- As₄FeSi₄ (space group P1, no. 1): r2SCAN E above hull 82 meV/atom, cohesive energy Ec 3.96 eV/atom, calculated density 4.81 g cm⁻³
- C₁₅H₁₄BrN₂O₃V (space group Pc, no. 7): r2SCAN+rVV10 E above hull 231 meV/atom, cohesive energy Ec 5.07 eV/atom, calculated density 1.82 g cm⁻³
- AgCuF₄ (space group C2/c, no. 15): r2SCAN E above hull 76 meV/atom, cohesive energy Ec 3.23 eV/atom, calculated density 5.44 g cm⁻³
- Y2BeAlBO7 (space group P21): r2SCAN E above hull 0.0 meV/atom, cohesive energy Ec 6.90 eV/atom, calculated density 4.44 g cm⁻³